Simulation summary

We ran r2SCAN+rVV10 on rhombohedral Al2S3 (aluminum sulfide) (space group #148) and found that its volume of the conventional unit cell (hexagonal axes, Z = 6) is 525.0 Å³. We ran r2SCANh on monoclinic TiPoO4 (space group #13) and found that its volume of the conventional unit cell (Z = 2) is 142.1 Å³. We ran WC on NaAlSe2 (space group I4/mcm) and found that its volume of the conventional unit cell (16 atoms) is 363.0 Å³. When tetragonal ZrTaCN (space group #123) is calculated with PBE, the volume of the conventional unit cell (Z = 1) is 46.81 Å³ and the volume per atom is 11.70 Å³. We ran r2SCAN+rVV10 on orthorhombic ordered Cs0.75Na0.25Te (space group #71) and found that its volume of the conventional unit cell is 768.3 Å³, its number of atoms in the cell is 16 and its volume per atom is 48.02 Å³. When tetragonal Hg2SbF6 (space group #139) is calculated with r2SCAN+rVV10, the volume of the conventional unit cell (18 atoms) is 332.3 Å³. We ran r2SCAN+rVV10 on Y3Bi2Te (space group Immm) and found that its volume of the conventional unit cell is 365.0 Å³ and its number of formula units Z is 2. When rhombohedral ScInO3 (space group #155) is calculated with PET-OMAD-S (machine-learned potential), the volume of the conventional unit cell (hexagonal axes) is 365.3 Å³ and the number of atoms in the cell is 30. When VCrP (space group P-31m) is calculated with r2SCAN, the volume of the conventional unit cell is 255.1 Å³, the number of formula units Z is 6 and the volume per atom is 14.17 Å³. When Ba2Pt2Zn (space group R-3m) is calculated with PBEsol, the volume of the conventional unit cell (hexagonal axes) is 492.3 Å³ and the number of atoms in the cell is 15. When tetragonal Sr3Ga2Cu2O5Se2 (space group #139) is calculated with SevenNet-l3i5 (machine-learned potential), the volume of the conventional unit cell is 433.6 Å³, the number of formula units Z is 2 and the volume per atom is 15.48 Å³. We ran r2SCAN on orthorhombic Cd4BeTe5 (space group #44) and found that its volume of the conventional unit cell is 647.6 Å³ and its number of atoms in the cell is 20.